Computed values

- orthorhombic La₂Ni₈SiGe (space group Immm): PBEsol+DMFT Sommerfeld coefficient 27.85 mJ/(mol K²)
- Hf3PdNi2 (space group P4/mmm): PBEsol+DMFT Sommerfeld coefficient 14.124 mJ/(mol K²)
- CoRh2Te4, (001) film, about 12 Å thick (on the ordered crystal's own axes): PBEsol+DMFT Sommerfeld coefficient 15.876 mJ/(mol K²)
- tetragonal RhNi₄ (space group I4/mmm): PBEsol+DMFT Sommerfeld coefficient 56.15 mJ/(mol K²)
- orthorhombic MgRhZn (space group Imma): PBEsol+DMFT Sommerfeld coefficient 2.595 mJ/(mol K²)
- cubic CoPt₃Si₈ (space group Pm-3m): PBEsol+DMFT Sommerfeld coefficient 4.50 mJ/(mol K²)
- tetragonal TbRh₂B₂C (space group I4/mmm): PBEsol+DMFT Sommerfeld coefficient 4.128 mJ/(mol K²)
- rhombohedral Ta₂Co₃Au₂ (space group R-3m), (0001) surface plane, film thickness 6.6 Å: PBEsol+DMFT Sommerfeld coefficient 55.230 mJ/(mol K²)
- tetragonal HfZrMoZn (space group P4mm): PBEsol+DMFT Sommerfeld coefficient 8.288 mJ/(mol K²)
- ScIrCoSn (space group F-43m), (110) surface, 8.9 Å film: PBEsol+DMFT Sommerfeld coefficient 12.424 mJ/(mol K²)
- cubic HgNi (space group Pm-3m), at the lattice parameters of AuNi: PBEsol+DMFT Sommerfeld coefficient 3.162 mJ/(mol K²)
- L21 NbCo₂Al, uniaxial [001] strain of -0.5%: PBEsol+DMFT Sommerfeld coefficient 25.840 mJ/(mol K²)